First-principles data

CaVAsO6 (P-31c) by r2SCAN meta-GGA (remark: has imaginary modes; without LO-TO splitting) -> maximum zone-center phonon frequency (no LO-TO splitting) 736 cm⁻¹